Calculated properties

formula & symmetry & method & remark & result \\
\hline
rhombohedral CrCl3 & R-3 & r²SCAN+U & the magnetic order is undecided & magnetic moment 3.0 μB/formula unit \\
hexagonal MoVS$_4$ & P$\bar{6}$m2 & vdW-DF-cx & - & net moment per formula unit 0.75 μB \\
LaHgI5 & Cm & HSE06+D3 & - & total magnetic moment per formula unit 0.00 μB \\
orthorhombic CdFeO$_3$ & Pnma & r2SCAN & the magnetic order is undecided & net moment 0.00 μB/formula unit \\